Computed values

1. FeLaN₂ [P4/mmm]: r²SCAN formation energy per atom -0.9 eV/atom
2. TlAuF2 [I4/mcm]: r²SCAN formation energy per atom -1.3 eV/atom
3. Li₈Se₃S [Pm-3m]: PET-OMat-S (machine-learned potential) formation energy per atom -1.3 eV/atom
4. AlGa₂P₂N [I-4m2]: DFT-LDA formation energy per atom -0.4 eV/atom
5. ZnSe2O4 [P21/c]: r2SCAN+rVV10 formation energy per atom -0.9 eV/atom
6. AlInCdO₄ [R3m]: GGA-PBEsol formation energy per atom -1.9 eV/atom
7. SbI₃Br₂Cl₆ [P-1]: r2SCAN+D4 formation energy per atom -0.5 eV/atom
8. Pt₄CaSi₄ [I422]: r²SCAN formation energy per atom -0.9 eV/atom
9. Mo₂InRbO₈ [P-3]: r²SCAN formation energy per atom -2.1 eV/atom
10. MgZn2Te3 [I-4m2]: GGA-PBEsol formation energy per atom -0.5 eV/atom
11. ThCu₆Sr₅O₁₂ [C2/m]: r2SCAN+rVV10 formation energy per atom -2.1 eV/atom
12. GaRh₆LaGe₃ [Amm2]: r²SCAN formation energy per atom -0.8 eV/atom
13. Bi₂ScLi₃ [Ibam]: r2SCAN+rVV10 formation energy per atom -0.6 eV/atom
14. Rh₅Zr₃ [Cmcm]: r²SCAN formation energy per atom -0.9 eV/atom
15. SnZrO₄ [Cmmm]: r²SCAN formation energy per atom -2.8 eV/atom
16. B₃N₂P [I-4m2]: r²SCAN formation energy per atom -0.6 eV/atom
17. BeNbB [Pmma]: r²SCAN formation energy per atom -0.6 eV/atom
18. GeTeSe [I212121]: r²SCAN formation energy per atom -0.2 eV/atom
19. CrCaB₄ [Cmmm]: r²SCAN formation energy per atom -0.4 eV/atom
20. Rb2CrSe2 [Immm]: r2SCAN+rVV10 formation energy per atom -1.1 eV/atom
21. U3Rh2PtZn3 [P-62m]: r²SCAN formation energy per atom -0.6 eV/atom
22. RhRuSb₂ [Pmn2₁]: r2SCAN+rVV10 formation energy per atom -0.4 eV/atom
23. AgCs [R-3m]: r2SCAN+rVV10 formation energy per atom 0.1 eV/atom
24. CdI2-type MgI₂ [P-3m1]: HSE06+D3 formation energy per atom -1.2 eV/atom [expt.: formation enthalpy -364 kJ/mol (trigonal)]